Computed values

Q: What does HSE06 hybrid DFT give for MgRuTeO6 (P42nm)?
A: The calculated direct band gap is 2.50 eV.